MgSnN₂ in R3̄m
functional: PET-OMat-S (machine-learned potential)
ΔHf: -0.31 eV/atom

KTaB2O6 in Pmc21
functional: GGA-PBEsol
V/N: 13.7 Å³/atom